Calculated properties

C14H18Cl2N6O6 (P-1); r2SCAN+rVV10; formation energy relative to the convex hull: 219 meV/atom; cohesive energy (E_coh): 4.70 eV atom⁻¹; mass per unit volume: 1.65 g cm⁻³
BaPuF5 (P4/mmm); r2SCAN; formation energy relative to the convex hull: 8 meV/atom; cohesive energy (E_coh): 5.56 eV atom⁻¹; mass per unit volume: 7.49 g cm⁻³; E_form (SOC): -4.148 eV atom⁻¹